DFT results

[r2SCAN+U] barium chromate(V) in No. 5, neutral O monovacancy (VO), Wyckoff 4c, x = 0.17, y = 0.45, z = 0.01, oxygen-rich: change of net moment = 2 μB
[r2SCAN+U] NaFe3(SO4)2(OH)6 in C2, neutral H vacancy, site 4c at 0.01 0.28 0.69, H-rich: change of net moment = 1 μB
[r2SCAN+U] BaFeSi4O10 in P4/ncc, neutral O vacancy, site 8f at 0.53 0.47 0.25, O-rich: change of net moment = 0.0 μB
[r2SCAN+U] double perovskite barium manganese tungstate in No. 225, neutral O monovacancy (VO), at the O-rich extreme: change of net moment = 2 μB
[r2SCAN+rVV10] ordered MgTe₀.₈S₀.₂ in No. 119, neutral Mg monovacancy (VMg), Wyckoff 4e, x = 0, y = 0, z = 0.39, magnesium-rich growth conditions: change of net moment = 0.0 μB
[r²SCAN] CaMgGeO₄ in No. 62, neutral Ca monovacancy (VCa), at the Ca-rich extreme: change of net moment = 0.0 μB